Computed values

r2SCAN meta-GGA run on Sc11Ir4Sn9 (space group Cmmm) finished: calculated band gap = 0.00 eV
GGA-PBEsol run on half-Heusler IrTaGe, (110)-plane biaxial strain: -2% finished: volume = 17.3 Å³ per atom
r²SCANh run on Cu16Zn8TiSn7S32 (space group Cm) finished: calculated band gap = 1.35 eV
r2SCAN meta-GGA run on In6YCa (space group P4/mmm) finished: states at the Fermi level = 0.49 per eV per atom
HSE06 hybrid DFT run on C5H9ErN2O8 (space group C222_1) (remark: 4f levels left out) finished: calculated least direct gap = 6.41 eV
DFT-LDA run on Sn4Ge2S3Te3 (space group Pm) (remark: doubtful: it includes the strain energy of another functional's geometry) finished: formation energy = -0.34 eV per atom
r²SCAN+rVV10 run on C17H14AuClN2 (space group P-1) finished: nearest neighbours (H–C) = 1.08 Å, nearest neighbours (C–C) = 1.35 Å, nearest neighbours (N–C) = 1.35 Å, nearest neighbours (Au–C) = 1.97 Å, nearest neighbours (Au–Cl) = 2.30 Å
r²SCAN+D4 run on AlGa4B3As8 (space group Pmm2) (remark: doubtful: it includes the strain energy of another functional's geometry) finished: formation energy = -0.17 eV per atom